crystal	symmetry	system	functional	room-temperature resistivity [μΩ·cm]	lab value
YPdZn	Pnma	-	r2SCAN meta-GGA	27.0	-
Ta2W3Ti2	R-3m	fixed Ta2W3Mo2 cell	r2SCAN meta-GGA	34.0	-
Ti2AlC MAX phase	P63/mmc	-	DFT (PBEsol)	11.2	resistivity = 36 μΩ cm (211 MAX phase, 300 K)
ordered Hf0.5Ti0.5N	I41/amd	-	PBEsol + spin-orbit coupling	21.0	-